First-principles data

InCmBr6 (C2) by r2SCAN+rVV10 -> electron effective mass parallel to the layers 0.86 mₑ, electron density-of-states effective mass 0.60 mₑ, CB effective density of states at 300 K 1.2e+19 cm⁻³, CB1–CB2 separation within the CBM spin channel 0.44 eV, separation between the spin-up and spin-down conduction band minima 0.04 eV, valence-band hole effective mass 1.9 mₑ
MgHg2Cl6 (P-1) by r2SCAN+rVV10 -> electron effective mass parallel to the layers 0.50 mₑ, electron density-of-states effective mass 0.51 mₑ, CB effective density of states at 300 K 9.1e+18 cm⁻³, energy offset of the second conduction band from the first 0.55 eV, valence-band hole effective mass 1.9 mₑ, in-plane hole mass 1.4 mₑ
Bi3InSe6 (P21/m) by r2SCAN+rVV10 -> electron effective mass parallel to the layers 0.28 mₑ, electron density-of-states effective mass 0.34 mₑ, CB effective density of states at 300 K 4.9e+18 cm⁻³, energy offset of the second conduction band from the first 0.29 eV, valence-band hole effective mass 0.90 mₑ, in-plane hole mass 0.96 mₑ
CaPb2O2Cl2 (C2/m) by r2SCAN+rVV10 -> electron effective mass parallel to the layers 0.43 mₑ, electron density-of-states effective mass 0.87 mₑ, CB effective density of states at 300 K 2e+19 cm⁻³, energy offset of the second conduction band from the first 0.43 eV, valence-band hole effective mass 3.8 mₑ, in-plane hole mass 8.8 mₑ
KUI2Br8 (P-1) by r2SCAN+rVV10 -> electron effective mass parallel to the layers 3.1 mₑ, electron density-of-states effective mass 5.1 mₑ, CB effective density of states at 300 K 2.9e+20 cm⁻³, CB1–CB2 separation within the CBM spin channel 0.04 eV, separation between the spin-up and spin-down conduction band minima 0.35 eV, valence-band hole effective mass 9.5 mₑ
C13H12Cl2N4OPb (P-1) by r2SCAN+rVV10 -> electron effective mass parallel to the layers 2.7 mₑ, electron density-of-states effective mass 4.1 mₑ, CB effective density of states at 300 K 2.1e+20 cm⁻³, energy offset of the second conduction band from the first 0.06 eV, valence-band hole effective mass 4.5 mₑ, in-plane hole mass 5.5 mₑ
C12H6F2N2O4Zn (Fdd2) by r2SCAN+rVV10 -> electron effective mass parallel to the layers 8.4 mₑ, electron density-of-states effective mass 11 mₑ, CB effective density of states at 300 K 9.4e+20 cm⁻³, energy offset of the second conduction band from the first 0.00 eV, valence-band hole effective mass 14 mₑ, in-plane hole mass 13 mₑ
Mg3Si4O10(OH)2 (P-1) by r2SCAN+rVV10 -> electron effective mass parallel to the layers 0.48 mₑ, electron density-of-states effective mass 0.49 mₑ, CB effective density of states at 300 K 8.7e+18 cm⁻³, energy offset of the second conduction band from the first 1.41 eV, valence-band hole effective mass 6.9 mₑ, in-plane hole mass 4.7 mₑ